DFT results

tetragonal barium calcium tantalum oxide (BaCaTa2O6) (space group P4/mmm)
functional: PBEsol
volume of the conventional unit cell: 130.9 Å³
number of atoms in the cell: 10

rhombohedral calcium bismuth indium oxide (Ca8BiIn15O32) (space group R-3m)
functional: r2SCANh
volume of the conventional unit cell (hexagonal axes, 168 atoms): 2407 Å³

trigonal CO2V6 (space group P-31m)
functional: HISS
volume of the conventional unit cell (9 atoms): 91.86 Å³

WIrO4 (space group Cmmm)
functional: SevenNet-l3i5 (machine-learned potential)
volume of the conventional unit cell (12 atoms): 139.6 Å³
volume per atom: 11.64 Å³

monoclinic Bi3Sb2Te2 (space group C2/m)
functional: r2SCAN+rVV10
volume of the conventional unit cell: 472.2 Å³
number of formula units Z: 2
volume per atom: 33.73 Å³

B1 InN
functional: PBEsol
volume of the conventional unit cell: 102.5 Å³
number of atoms in the cell: 8

tetragonal intermetallic Fe2Co (space group I4/mmm)
functional: PBEsol
remark: not the ground state
volume of the conventional unit cell (6 atoms): 63.22 Å³

tetragonal ClLuO3Ra2 (space group P4/nmm)
functional: r2SCAN
volume of the conventional unit cell (14 atoms): 294.4 Å³
volume per atom: 21.03 Å³

tetragonal rubidium chromium chloride (Rb2CrCl4) (space group I4/mmm)
functional: vdW-DF-cx
volume of the conventional unit cell: 394.7 Å³
number of atoms in the cell: 14

tetragonal bismuth copper cobalt oxide (Bi2CuCoO6) (space group I4/m)
functional: r2SCAN+U+rVV10
volume of the conventional unit cell: 226.8 Å³
number of formula units Z: 2

juangodoyite C2CuNa2O6
functional: r2SCAN+U
volume of the conventional unit cell: 253.4 Å³
number of atoms in the cell: 22

orthorhombic scandium hafnium nickel germanide (Sc2HfNi2Ge3) (space group Cmcm)
functional: r2SCAN
volume of the conventional unit cell: 518.4 Å³
number of formula units Z: 4

RhPdZnGa (space group Cmm2)
functional: r2SCAN
volume of the conventional unit cell (8 atoms): 110.0 Å³

cubic zirconium rhodium phosphide (ZrRhP) (space group F-43m)
functional: r2SCAN
volume of the conventional unit cell: 211.7 Å³
number of formula units Z: 4

monoclinic hafnium tungsten niobium oxide (HfW2NbO8) (space group P2/m)
functional: AM05
volume of the conventional unit cell (Z = 1): 139.6 Å³

tetragonal intermetallic MnPd6Bi (space group P4/mmm)
functional: PET-OMat-S (machine-learned potential)
volume of the conventional unit cell (8 atoms): 131.0 Å³
volume per atom: 16.38 Å³

antiperovskite BiCa3N
functional: PET-OMAD-S (machine-learned potential)
volume of the conventional unit cell: 113.6 Å³
number of formula units Z: 1

CaH2 (space group Fm-3m)
functional: HSE06
volume of the conventional unit cell (Z = 4): 159.7 Å³

tetragonal intermetallic Ba4LiZn (space group P4/mmm)
functional: optPBE-vdW
volume of the conventional unit cell: 272.3 Å³
number of formula units Z: 1

AuCoO2 (space group R-3m)
functional: PBEsol
volume of the conventional unit cell (hexagonal axes, 12 atoms): 129.4 Å³

CuF2 (space group I4/mmm)
functional: CHGNet 0.3.0 (machine-learned potential)
remark: not the ground state
volume of the conventional unit cell (Z = 2): 64.38 Å³

t-HfO2
functional: PET-OMAD-S (machine-learned potential)
volume of the conventional unit cell: 65.18 Å³
number of formula units Z: 2

monoclinic GeSi3 (space group Cc)
functional: GFN1-xTB (tight binding)
volume of the conventional unit cell: 332.1 Å³
number of formula units Z: 4
volume per atom: 20.76 Å³

tetragonal potassium manganese fluoride (K4Mn3F12) (space group I4/mmm)
functional: r2SCAN+U
volume of the conventional unit cell (38 atoms): 563.2 Å³

tetragonal copper manganese hafnium sulfide (Cu2MnHfS4) (space group I-42m)
functional: MACE-MPA-0 (machine-learned potential)
remark: not the ground state
volume of the conventional unit cell: 329.7 Å³
number of atoms in the cell: 16

half-Heusler PdSbSc
functional: PBE
volume of the conventional unit cell (Z = 4): 259.0 Å³

rhombohedral tin germanide (SnGe) (space group R-3m)
functional: r2SCAN
volume of the conventional unit cell (hexagonal axes, 12 atoms): 349.7 Å³

monoclinic intermetallic Ti3CoBi (space group P21/m)
functional: PET-OMat-S (machine-learned potential)
volume of the conventional unit cell (10 atoms): 182.9 Å³

cubic intermetallic NbFe3 (space group Pm-3m)
functional: SevenNet-0 (machine-learned potential)
volume of the conventional unit cell (Z = 1): 51.73 Å³
volume per atom: 12.93 Å³

triclinic C20H10CoN12 (space group P-1)
functional: r2SCAN+rVV10
volume of the conventional unit cell: 491.5 Å³
number of formula units Z: 1

hexagonal intermetallic Cu5In (space group P-62m)
functional: r2SCAN
volume of the conventional unit cell (Z = 1): 78.18 Å³
volume per atom: 13.03 Å³

antifluorite ORb2
functional: revPBE
volume of the conventional unit cell: 345.4 Å³
number of atoms in the cell: 12